Simulation summary

G₀W₀@r2SCAN run on perovskite O3ScV, start: r²SCAN finished: energy separation between spin-up and spin-down conduction band edges from one-shot GW on r2SCAN = 0.99 eV, VBM spin splitting from G0W0 with an r2SCAN starting point = 3.54 eV